First-principles data

PBEsol gives ErVC$_2$ (R$\bar{3}$m, rhombohedral) a volume of the conventional unit cell (hexagonal axes) of 134.0 Å³ and a number of formula units Z of 3.
PBEsol gives PbZn$_4$Te$_5$ (R3m, rhombohedral) a unit cell volume (hexagonal axes) of 922.9 Å³, a number of atoms in the cell of 30 and a volume per atom of 30.76 Å³.
r²SCAN+rVV10 gives Tl$_3$CrS$_4$ (I$\bar{4}$3m, cubic) a unit cell volume (Z = 2) of 411.0 Å³.
r2SCAN gives LaPt$_2$Pb$_2$ (P4/nmm, tetragonal) a conventional cell volume of 246.0 Å³ and a number of atoms in the cell of 10.
PBEsol gives Mo$_6$RhAg (Pm$\bar{3}$, cubic) a volume of the unit cell of 121.6 Å³ and a number of atoms in the cell of 8.
PBE gives SnSi$_3$CGe$_3$ (Cm, monoclinic) a unit cell volume (16 atoms) of 325.1 Å³ and a volume per atom of 20.32 Å³.
r2SCAN predicts that Hf$_2$Zr$_2$FeNiAs$_2$ (Pm, monoclinic) has a volume of the unit cell of 139.2 Å³ and a number of atoms in the cell of 8.
PBE predicts that ordered Si$_{0.125}$Ge$_{0.875}$ (P$\bar{4}$3m, cubic) has a volume of the conventional unit cell (8 atoms) of 186.6 Å³ and a volume per atom of 23.32 Å³.
r²SCAN+U+rVV10 gives iron dihydroxide (P2$_1$, monoclinic) a cell volume V of 79.70 Å³, a number of formula units Z of 2 and a volume per atom of 7.970 Å³.
MACE-MPA-0 (machine-learned potential) predicts that α-lithium aluminium oxide (R$\bar{3}$m, rhombohedral) has a unit-cell volume (hexagonal axes) of 99.84 Å³ and a number of atoms in the cell of 12.
PBE+D3(BJ) gives HfNbS4 (P2/m) a volume of the unit cell of 118.2 Å³, a number of formula units Z of 1 and a volume per atom of 19.71 Å³.
r2SCAN gives monoclinic KTi5Se8 (C2/m) a cell volume V of 614.3 Å³ and a number of formula units Z of 2.
HSE06 gives CuBO$_2$ (I$\bar{4}$2d, tetragonal) a volume of the unit cell (Z = 4) of 128.5 Å³.
MACE-MPA-0+D3(BJ) (machine-learned potential) predicts that Na2S (Pnma) has a unit-cell volume of 244.7 Å³ and a number of formula units Z of 4.
PBEsol gives Sc$_3$HfZr$_2$Ru$_6$ (Immm, orthorhombic) a volume of the conventional unit cell (Z = 2) of 390.6 Å³.
PET-OMat-S (machine-learned potential) predicts that WSi$_5$C$_6$ (P3m1, trigonal) has a cell volume (Z = 1) of 130.8 Å³.
PBE0 gives Bi$_4$O$_3$(BO$_3$)$_2$ (P2$_1$/c, monoclinic) a unit-cell volume of 825.6 Å³, a number of formula units Z of 4 and a volume per atom of 13.76 Å³.
HSE06 predicts that pyrite-type osmium(IV) sulfide (Pa$\bar{3}$, cubic) has a unit cell volume (Z = 4) of 175.8 Å³.
r2SCAN gives ScMg2CSb (P4/mmm) a conventional cell volume (5 atoms) of 88.55 Å³.
AM05 predicts that AgBiOTe (P4/nmm, tetragonal) has a conventional cell volume (Z = 2) of 164.7 Å³.
MACE-MPA-0 (machine-learned potential) gives CaMnS$_3$ (P6$_3$mc, hexagonal) a cell volume of 201.5 Å³ and a number of formula units Z of 2.
r2SCAN gives GaAl$_2$ (I4/mmm, tetragonal) a unit-cell volume (6 atoms) of 97.44 Å³.
r2SCAN predicts that Ta$_2$Ir$_5$Co (Amm2, orthorhombic) has a volume of the unit cell (16 atoms) of 231.3 Å³ and a volume per atom of 14.46 Å³.
HSE06 gives HfMg$_5$ (Cmmm, orthorhombic) a unit cell volume of 265.0 Å³ and a number of atoms in the cell of 12.